DFT results

LaSc2Ag (#99)
functional: r²SCAN
energy width ΔE of the hyperbolic window: 0.00 eV
average interband dielectric loss factor ε″ over the 800–2500 nm band: 45

Ga2Te2S (#9), at 300 K
functional: r2SCAN+rVV10
phonon thermal conductivity (κph): 4.0 W/m-K
phonon thermal conductivity of the isotopically pure crystal: 4.0 W/m-K
lattice thermal conductivity including grain-boundary scattering (100 nm grains): 2.2 W/m-K
lattice thermal diffusivity: 2.9 mm²/s
ρc_v: 1.36 MJ/(m³ K)
heat-capacity-weighted anharmonic linewidth (% of frequency): 1.1

Fe3CuSb8 (#10)
functional: r²SCAN
DOS at EF with SOC: 0.36 per eV per atom

smithsonite (ZnCO3) (#167), S on the O site, in the growth that favours it most
functional: r2SCAN with HSE06 band edges
remark: further charges may be stable
defect formation energy at the valence band maximum (q = +1): 0.91 eV
defect formation energy at the valence band maximum (q = 0): 2.16 eV

CaO4 (#10)
functional: r2SCAN+D3(BJ)
lattice parameter a: 3.228 Å
lattice parameter b: 3.219 Å
density: 2.771 g/cm³
average nearest-neighbor distance: 1.573 Å
lattice parameter β (conventional cell): 97.23 °

fcc Cu (100)/B1 MgO (100) stack, fit 2
functional: r2SCAN+rVV10 with HSE06 band edges
remark: this method failed a lab check: a barrier's change between two metals on one substrate
n-SBH: 3.40 eV
p-SBH: 3.29 eV

BaBi2Al4O12 (#87), at 600 K
functional: r²SCAN
ω at 50% κph accumulation: 48 1/cm
ω at 90% κph accumulation: 237 1/cm

2H-CuFeO2
functional: r2SCAN+U
Cu-projected mean phonon frequency: 158 1/cm
Fe-projected mean phonon frequency: 237 1/cm
O-projected mean phonon frequency: 457 1/cm

MnPt4 (Cmmm)
functional: r²SCAN
calculated E_gap: 0.00 eV

LaAu2GaAl (#129)
functional: r²SCAN
400–700 nm absorption cross section per volume of a sphere in water in the small-particle limit: 24 μm²/μm³
700–1350 nm absorption cross section per volume of a sphere in water in the small-particle limit: 5.2 μm²/μm³

BaTi(PO4)2 (#12)
functional: r²SCAN
Ba 5p electron count per atom (filled states): 6.0
centroid of the occupied Ba 5p PDOS (E_VBM = 0): -10.16 eV
Ti 3d electron count per atom (filled states): 1.9
centroid of the occupied Ti 3d PDOS (E_VBM = 0): -3.89 eV
P 3p electron count per atom (filled states): 1.0
centroid of the occupied P 3p PDOS (E_VBM = 0): -4.90 eV

FrLi(NH2)2 (#180)
functional: r²SCAN
EFG tensor eigenvalue Vzz for N: -7.84 ×10²¹ V/m²
EFG asymmetry (N): 0.74
modulus of the nitrogen nuclear quadrupole coupling e²Qq/h: 3.87 MHz
highest N NQR frequency: 3.63 MHz
EFG tensor eigenvalue Vzz for H: 3.90 ×10²¹ V/m²
EFG asymmetry (H): 0.12

BaSr3Ag4Sb4 (#12)
functional: GGA-PBEsol
atomic volume: 28.2 Å^3/atom

glassy (HfO2)0.895(Y2O3)0.105
functional: r²SCAN
remark: a learned potential made the glass
static dielectric constant: 18.820

YNb2Ge2 (I4/mmm)
functional: PET-OMat-S (machine-learned potential)
elastic modulus C44: 77.47 GPa
Poisson's ratio (Hill): 0.358

Pb2PtNpO6 (C2/m)
functional: r2SCAN shifted to the HSE06 gap
calculated absorption edge offset above Eg: 0.42 eV
E_onset (direct absorption, α = 10/μm): 2.93 eV
α at 589 nm (direct transitions only): 0.00 per μm
ideal PCE at 0.5 μm absorber thickness (direct transitions only): 11.3 %